First-principles data

LiPrHf2N4 (Cmcm)
functional: r2SCAN
me* along a: 0.25 m₀
electron effective mass along the c axis: 0.48 m₀
me*[010]: 0.60 m₀